First-principles data

crystal & space group & theory & colour CIELAB (L*) & colour CIELAB (a*) & colour CIELAB (b*) & colour CIELAB (C*) \\
\hline
Ni5AlP2 (nickel aluminum phosphide) & Immm, orthorhombic & r²SCAN & 78 & 1 & 10 & 10 \\
Ni-Sn compound NiSn4 & P4/mmm, tetragonal & r²SCAN & 87 & 2 & 2 & 2 \\
Hf4C2BiP & P-6m2, hexagonal & r²SCAN & 80 & -4 & 10 & 10 \\
YbPtGe (ytterbium platinum germanide) & Pnma, orthorhombic & r²SCAN & 73 & -3 & 5 & 6 \\